The (1 1 0) surface plane of CuInSnS4 (#74) was studied in DFT-r2SCAN, where its E_vac − E_VBM equals 5.70 eV.
PbNi2Cl6 (#162) was studied in DFT-PBEsol, where its hole effective mass m_h* harmonically averaged over directions equals 0.975 m0 and its maximum spin magnetic moment on a single atom equals 1.409 μ_B.